Compound; Symmetry; Theory; Remark; Result
Ir3Pt3GeSi2; No. 189; PET-OMAD-S (machine-learned potential); -; "volume of the conventional unit cell 129.0 Å³; number of formula units Z 1; volume per atom 14.33 Å³"
titanium(IV) selenide; No. 60; rMS-RPBEl; -; "unit cell volume (Z = 4) 268.9 Å³; volume per atom 22.41 Å³"
MgHg4S4Te; No. 44; PBEsol; -; conventional cell volume (20 atoms) 527.8 Å³
SnInLaSc; No. 216; BEEF-vdW; -; unit-cell volume (16 atoms) 439.0 Å³
Zn2Cu2Y; No. 139; r2SCAN; -; "unit cell volume (Z = 2) 166.1 Å³; volume per atom 16.61 Å³"
alpha-beryllium dichloride; No. 72; AM05; it relaxed far from the starting structure; conventional cell volume (Z = 4) 605.8 Å³
Tl4OCNCl3; No. 160; r2SCAN; -; "cell volume V (hexagonal axes) 846.0 Å³; number of atoms in the cell 30; volume per atom 28.20 Å³"
Al2GaAs3; No. 186; r²SCAN+rVV10; -; "cell volume V 271.8 Å³; number of formula units Z 2; volume per atom 22.65 Å³"
L21 VRu2Si; -; PET-OMat (a learned potential that was trained on PBE), at its own relaxed structure and not DFT's; -; "unit-cell volume 209.3 Å³; number of formula units Z 4; volume per atom 13.08 Å³"
Na24Cs5; No. 217; r2SCAN; -; "conventional cell volume 2789 Å³; number of formula units Z 2"
cubic boron monoarsenide; -; PET-OMat-S+D3(BJ) (machine-learned potential); -; "unit cell volume 108.7 Å³; number of atoms in the cell 8"
AgHfY; No. 11; r2SCAN; -; unit-cell volume (Z = 2) 139.9 Å³
SrAg2SiS4; I222; r²SCAN+rVV10; -; "volume of the conventional unit cell 345.0 Å³; number of atoms in the cell 16"
MnAgAl2; P4/mmm; r2SCAN; -; unit-cell volume (4 atoms) 59.92 Å³
Cr2BPS6; No. 146; PBE; -; "volume of the conventional unit cell (hexagonal axes) 615.3 Å³; number of formula units Z 3"
Pt3PdK4Rb2Cs2Te8; No. 1; PBEsol; -; unit cell volume (20 atoms) 677.6 Å³
Pd5CoFe4Ni4; No. 6; EAM (force field); -; "cell volume V 178.0 Å³; number of atoms in the cell 14"
germanium diphosphide; No. 113; r2SCAN; -; "cell volume V 130.3 Å³; number of atoms in the cell 6"
MnSr3O; No. 221; r2SCAN; -; unit-cell volume (Z = 1) 143.7 Å³
FeCo2Ni4; R-3m; EAM (force field); -; "volume of the conventional unit cell (hexagonal axes) 232.2 Å³; number of formula units Z 3"
AuLaOSe; No. 129; vdW-DF-C09; -; "cell volume 154.2 Å³; number of atoms in the cell 8; volume per atom 19.27 Å³"
YGe2; No. 141; LDA; -; conventional cell volume (Z = 4) 244.7 Å³
Li4SeBr2; R3m; r²SCAN+D4; -; unit cell volume (hexagonal axes, Z = 3) 440.4 Å³
Co3FeMn4V4Ti4; No. 107; SevenNet-0 (machine-learned potential); -; "conventional cell volume (32 atoms) 397.2 Å³; volume per atom 12.41 Å³"
In4Au3Ag5Mg2Ca2; No. 8; r2SCAN; -; unit cell volume (32 atoms) 650.5 Å³
Hf2CaN3; No. 164; r2SCAN; -; unit cell volume (Z = 1) 74.76 Å³
carbon diselenide; No. 136; vdW-DF3-opt2; -; "unit cell volume 179.9 Å³; number of atoms in the cell 6"
Al2GaN3; No. 186; PBE; -; unit cell volume (12 atoms) 132.5 Å³
thallium gallium selenide; No. 140; LDA; -; "conventional cell volume (16 atoms) 386.6 Å³; volume per atom 24.16 Å³"
ZrTeSe4; No. 10; LDA; -; "cell volume (Z = 1) 153.9 Å³; volume per atom 25.65 Å³"
magnesium scandium selenide; No. 111; r2SCAN; -; "unit cell volume 205.4 Å³; number of atoms in the cell 7; volume per atom 29.35 Å³"
LaCuSe2; R-3m; PBEsol; -; "conventional cell volume (hexagonal axes, Z = 3) 390.8 Å³; volume per atom 32.57 Å³"